First-principles data

CaLuHfO3N (Pnma) by PBEsol, at the ground state's structure -> estimated depth of the Ce³⁺ 5d level below the conduction band edge 0.52 eV
Rb3GdSc2O6 (P6_3/mcm) by PBEsol, at the ground state's structure -> estimated depth of the Ce³⁺ 5d level below the conduction band edge 0.36 eV